DFT results

chromium antimony triselenide (CrSbSe3) [P21/m, No. 11] / r2SCAN+rVV10 / elastic constant C11 88.5 GPa / elastic constant C12 27.9 GPa / elastic constant C13 17.0 GPa / elastic constant C22 103 GPa / elastic constant C23 16.7 GPa / elastic constant C33 39.4 GPa
Mg2VO3 [Immm, No. 71] / r2SCAN+U / calculated energy gap 2.6 eV